First-principles data

trigonal La3SI7 in P3m1
functional: r2SCAN+rVV10
mean Bader effective charge Q_B of La: 1.89 e
mean Bader effective charge Q_B of S: -1.20 e
mean Bader effective charge Q_B of I: -0.64 e

cubic Ru2AlSb in Fm-3m
functional: r2SCAN
Ru–Al nearest-neighbor distance: 2.68 Å
Ru–Sb nearest-neighbor distance: 2.68 Å

orthorhombic CePdGa3 in Cmcm
functional: r2SCAN
principal component of the electric field gradient at the palladium site: 5.03 ×10²¹ V/m²
EFG asymmetry (Pd): 0.20
size of the Pd NMR quadrupolar coupling C_Q: 80.2 MHz
maximum palladium nuclear quadrupole resonance (NQR) frequency: 23.9 MHz

amorphous germanium-silicon-selenium (5 at.% Ge, 13 at.% Si and 82 at.% Se)
functional: r2SCAN with HSE06's shift
remark: a learned potential made the glass
n (λ = 1550 nm): 2.394

rhombohedral Sc3MgNi8 in R3m
functional: r2SCAN
L* (CIELAB colour): 81
CIELAB a*: 3
colour coordinate b*: 5
CIELAB chroma: 5

ScPd5In4 in P4/mmm
functional: r2SCAN
ΔE_f: -0.7 eV/atom

tetragonal Pd6CuBi in P4/mmm
functional: r2SCAN
imaginary dielectric function ε_2 (interband only) at 3 eV: 12
imaginary dielectric function ε_2 (interband only) at 5 eV: 5.6

cubic Ti3Sn in Pm-3m, Zn_{Sn}, 1 in 8
functional: HISS
electronic density of states near the Fermi level (within about 0.4 eV): 0.799 states/eV per atom

monoclinic MgFeSnF6 in C2
functional: HSE06
maximum absolute local magnetic moment on Fe (atomic-sphere integration): 3.43 Bohr magnetons

film of Ta3B4 on 3C-SiC(001)
functional: r2SCAN with HSE06 band edges
remark: this method failed its lab check
electron Schottky barrier: 0.71 eV
hole Schottky barrier: 1.52 eV

orthorhombic Na2GeSiS4 in Pmn2_1
functional: r2SCAN
per-atom electron population of the occupied Ge(4s) states: 1.8
Ge 4s-band center vs. VBM (occupied states): -6.35 eV
per-atom electron population of the occupied Ge(4p) states: 1.9
per-atom electron population of the occupied Si(3p) states: 2.2
per-atom electron population of the occupied S(3p) states: 4.8
S 3p-band center vs. VBM (occupied states): -2.30 eV

tetragonal Y4ScZn in P4/mmm
functional: r2SCAN
plasma frequency: 2.51 eV
r.m.s. Fermi speed: 2.64 ×10⁵ m/s
ρ·λ: 22.2 ×10⁻¹⁶ Ω m²
smallest intraband plasma frequency: 0.72 eV
highest plasma frequency ω_p in any direction: 3.04 eV
ρ × λ (best axis): 15.3 ×10⁻¹⁶ Ω m²

SrAl2H2 in P-3m1
functional: r2SCAN
real dielectric function ε_1(633 nm): 8.4
imaginary dielectric function ε_2(633 nm): 13

NiCoSe4 in Pnma
functional: r2SCAN
mean atomic volume: 19 Å3/atom

LiN3·H2O in P63/mcm, electrons
functional: r2SCAN+SOC
900 K Seebeck coefficient when doped to 1e+18 carriers per cubic centimeter: -699 μV K⁻¹
900 K Seebeck coefficient when doped to 1e+19 carriers per cubic centimeter: -501 μV K⁻¹
900 K Seebeck coefficient when doped to 1e+20 carriers per cubic centimeter: -304 μV K⁻¹
900 K Seebeck coefficient when doped to 1e+21 carriers per cubic centimeter: -116 μV K⁻¹

monoclinic Ti2Cr2C3 in C2/m, neutral V_{C}
functional: r2SCAN
change in total supercell magnetisation on introducing a vacancy: 1.18 Bohr magnetons

C11b MoGe2
functional: r2SCAN
lowest zone-center optical phonon frequency (negative if imaginary): 188.2 cm⁻¹

orthorhombic FeCoAl12 in Amm2
functional: r2SCAN
reflectance at 450 nm: 65 %
reflectance at 550 nm: 65 %
reflectance at 633 nm: 67 %
reflectance at 650 nm: 67 %

triclinic C20H17F5N2O2 in P1
functional: r2SCAN+rVV10
elastic constant C45: -1.3 GPa
elastic constant C46: 1.0 GPa
elastic constant C56: 0.6 GPa

monoclinic C3H2CuN7 in P2_1/c
functional: r2SCAN+rVV10
monolayer thickness excluding van der Waals radii: 10.96 Å
bulk interlayer spacing: 8.00 Å
distance of closest approach between atoms of different layers: 1.74 Å

triclinic NaClO4·2H2O in P-1, hole carriers
functional: HSE06+SOC
remark: The holes are so heavy that they may hop rather than move in bands, which the calculation assumes
900 K Seebeck coefficient when doped to 1e+18 carriers per cubic centimeter: 883 μV K⁻¹
900 K Seebeck coefficient when doped to 1e+19 carriers per cubic centimeter: 684 μV K⁻¹
900 K Seebeck coefficient when doped to 1e+20 carriers per cubic centimeter: 486 μV K⁻¹
900 K Seebeck coefficient when doped to 1e+21 carriers per cubic centimeter: 287 μV K⁻¹

tetragonal Ca2Zn4GaGe3 in P-4m2
functional: r2SCAN
theoretical band gap: 0.0 eV

Fe2PtNiN in P4/mmm, Pd substituting for Ni, 1 in 6
functional: MACE-MPA-0 (machine-learned potential)
ΔE_sub: 0.8 eV

monoclinic GeIrTe in P2_1
functional: r2SCAN+SOC
VB spin splitting: 260 meV
CB spin splitting: 150 meV
coefficient α of the linear-in-k spin splitting in the conduction band: 0.93 eV Å

triclinic Sc3Fe2Ge4 in P-1
functional: r2SCAN
bulk modulus B_0: 99 GPa

tetragonal TiNbFe2 in P4/mmm
functional: r2SCAN
size of the Nb NMR quadrupolar coupling C_Q: 4.57 MHz
maximum niobium nuclear quadrupole resonance (NQR) frequency: 0.762 MHz
principal component of the electric field gradient at the iron site: -0.15 ×10²¹ V/m²
EFG asymmetry (Fe): 0.23

ScFeNiAl in F-43m
functional: r2SCAN
average Bader volume of Sc: 9.9 Å³
average Bader volume of Fe: 17.6 Å³
average Bader volume of Ni: 18.1 Å³
average Bader volume of Al: 10.4 Å³

tetragonal Nd2InGe2 in P4/mbm
functional: r2SCAN
G-modulus: 37.7 GPa
E-modulus: 95.3 GPa
Poisson's ratio (μ): 0.26
density ρ: 7.34 g/cm³
bulk modulus: 66.4 GPa
A^U: 0.63

monoclinic CuCo2Ge2 in P2/c, Al_{Ge} (9-fold site), 1 in 12
functional: r2SCAN
cell parameter a: 3.816 Å
cell length b: 6.641 Å
lattice parameter c: 4.960 Å
mean dopant–neighbour distance over the 9 closest atoms: 2.520 Å
lattice volume change on a per-atom basis: -0.118 %

tetragonal Sc2In3 in P4/m
functional: r2SCAN
θ_CW: 20 K

Cu2Cd0.667Zn0.333GeSe4 in I-42m, random mixed crystal
functional: r2SCAN
ΔE_f: -0.4 eV/atom

tetragonal RhPd2In3 in P4/mmm
functional: r2SCAN
mean atomic volume: 17 Å3/atom